At the r2SCAN level, Y2Zr3Si4 (P21/c) shows a volume of the conventional unit cell of 363.6 Å³ and a number of atoms in the cell of 18.
According to r2SCAN+rVV10, NH3 (P213) has a volume of the conventional unit cell (16 atoms) of 116.8 Å³.
According to r2SCAN, antiperovskite Co3CuN has a volume of the conventional unit cell (5 atoms) of 51.55 Å³.
According to HSE06, CsSc(SeO3)2 (Pnma) has a volume of the conventional unit cell of 715.6 Å³ and a number of atoms in the cell of 40.
At the r2SCAN+rVV10 level, Zn(NO3)2 (R-3) shows a volume of the conventional unit cell (hexagonal axes) of 287.8 Å³ and a number of formula units Z of 3.
According to PBE+D3(BJ), SbB5N6 (R32) has a volume of the conventional unit cell (hexagonal axes) of 371.5 Å³ and a number of formula units Z of 3.
According to RPBE, cotunnite-type SnCl2 (Pnma) (remark: it relaxed far from the starting structure) has a volume of the conventional unit cell of 499.0 Å³ and a number of atoms in the cell of 12.
At the optB88-vdW level, Hg7InS6Cl5 (P-1) shows a volume of the conventional unit cell of 991.8 Å³ and a number of atoms in the cell of 38.
According to EAM (force field), PtCu (P4/nmm) has a volume of the conventional unit cell of 52.16 Å³ and a number of atoms in the cell of 4.
According to r2SCAN+rVV10, PdSn2 (Pnnm) has a volume of the conventional unit cell (Z = 2) of 133.7 Å³.
According to r2SCAN, Co2ZrSi2 (I4/mmm) has a volume of the conventional unit cell of 133.6 Å³ and a number of atoms in the cell of 10.
At the r2SCAN level, Mn2Se2S (R-3m) shows a volume of the conventional unit cell (hexagonal axes) of 307.2 Å³ and a number of formula units Z of 3.
At the r2SCAN+rVV10 level, CsIBr4 (C2/c) shows a volume of the conventional unit cell (24 atoms) of 899.3 Å³ and a volume per atom of 37.47 Å³.
According to PBE, BaAu (P-6m2) has a volume of the conventional unit cell of 75.76 Å³ and a number of atoms in the cell of 2.
According to r2SCAN, MgAl2Ge2 (P-3m1) has a volume of the conventional unit cell of 97.95 Å³ and a number of formula units Z of 1.
According to PBEsol, BaLiAgGeSe4 (I-4) has a volume of the conventional unit cell of 405.3 Å³ and a number of atoms in the cell of 16.